Computed values

According to r²SCAN, hexagonal MnZr₃Hf₃Te₂ (P6̄2m) has a product of resistivity and electron mean free path along the least favourable axis of 67.2 ×10⁻¹⁶ Ω m² and a charge-current spin polarization Pj of 25 %. At the r²SCAN level, orthorhombic MoNb₃Ta₂ (Cmmm) shows a product of resistivity and electron mean free path along the least favourable axis of 6.99 ×10⁻¹⁶ Ω m².